Calculated properties

We ran r2SCAN meta-GGA on Si2Se (space group Cmcm) and found that its unit cell volume (Z = 4) is 282.8 Å³. When monoclinic copper germanium sulfide (space group Cc) is calculated with r2SCAN+rVV10, the unit cell volume is 433.2 Å³, the number of atoms in the cell is 24 and the volume per atom is 18.05 Å³. We ran PET-OMat-S (machine-learned potential) on Ca6HfS8 (space group Fm-3m) and found that its unit cell volume (Z = 4) is 1459 Å³. We ran PET-OMat-S (machine-learned potential) on orthorhombic distrontium cuprate (space group Immm) and found that its unit cell volume (Z = 2) is 178.6 Å³. We ran r2SCAN+rVV10 on AgZrCl5 (space group C2/c) and found that its unit cell volume is 707.6 Å³ and its number of atoms in the cell is 28. When rhombohedral GST124 (space group R3m) is calculated with r2SCAN+rVV10, the unit cell volume (hexagonal axes) is 653.9 Å³ and the number of atoms in the cell is 21. When cubic Mg3InC (space group Pm-3m) is calculated with PBEsol+SOC, the unit cell volume is 88.32 Å³, the number of atoms in the cell is 5 and the volume per atom is 17.66 Å³. When Ti3C (space group Immm) is calculated with r2SCAN meta-GGA, the unit cell volume (8 atoms) is 116.8 Å³. When orthorhombic Th2HgPb5 (space group Pbam) is calculated with r2SCAN meta-GGA, the unit cell volume is 456.8 Å³ and the number of atoms in the cell is 16. We ran GGA-PBEsol on L12 TiZn3 (space group Pm-3m) and found that its unit cell volume is 57.13 Å³ and its number of formula units Z is 1. We ran GGA-PBEsol on cubic magnesium silver antimonide (space group F-43m) and found that its unit cell volume is 271.0 Å³ and its number of formula units Z is 4. We ran PBEsol+U on Zn6S5Se (space group Pmm2) and found that its unit cell volume (12 atoms) is 226.3 Å³.